First-principles data

Compound, Space group, Case, Functional, Mean isomer shift against InSb [mm/s]
tetragonal Ti2InSb3, P-4m2, Mössbauer hyperfine parameters of 121Sb, r2SCAN, 0.14